Calculated properties

compound, space group, case, method, energy of a vacancy of the most electronegative element [eV], change of the net moment by a vacancy [μB]
monoclinic CsHfTaO5, "C2/m, No. 12", neutral oxygen vacancy (VO), r2SCAN, 6.57, 0.00